- GaNpO in Pmmn: HSE06 calculated energy gap 0.00 eV
- T2-MgAl2C2: GW (G₀W₀@r2SCAN) calculated energy gap 2.79 eV
- Y2CI2 in P-3m1: r2SCAN+rVV10 electron DOS effective mass 1.7 m0, effective conduction band density of states (300 K) 5.8e+19 per cm³, spacing of the two lowest CBs 3.13 eV, effective mass (holes) 0.82 m0, hole DOS effective mass 1.5 m0, NV (300 K) 4.7e+19 per cm³
- Ag2SiF6 in C2/m, electron carriers: HSE06 with spin–orbit coupling 600 K Seebeck coefficient when doped to 1e+18 carriers per cubic centimeter -509 μV K⁻¹, 600 K Seebeck coefficient when doped to 1e+19 carriers per cubic centimeter -313 μV K⁻¹, 600 K Seebeck coefficient when doped to 1e+20 carriers per cubic centimeter -135 μV K⁻¹
- AgAuF3 in P2_1/c: r2SCAN shifted to the HSE06 gap refractive index nb at 589 nm 2.40, refractive index at 589 nm for light polarized along a 2.80, refractive index at 589 nm normal to the ab plane 2.98
- Zr4CoGe in P4/mcc: r2SCAN electronic density of states at the Fermi level N(EF) 0.92 per eV per atom
- C5H11CuN3O3 in P-1: r2SCAN+rVV10 number of electrons in occupied 2p states per N atom 4.0, centre of gravity of the occupied N 2p states with respect to the top of the valence band -4.61 eV, number of electrons in occupied 1s states per H atom 0.6, centre of gravity of the occupied H 1s states with respect to the top of the valence band -6.13 eV
- ordered Si0.4375Ge0.5625 in P3m1, +2.4% strain along [0001], no Poisson relaxation: PBEsol calculated energy gap 0.00 eV